Calculated properties

tetragonal Y3HfZn4 [P4/mmm]
functional: r²SCAN
Hf–Zn nearest-neighbor distance: 2.86 Å
Y–Zn nearest-neighbor distance: 3.06 Å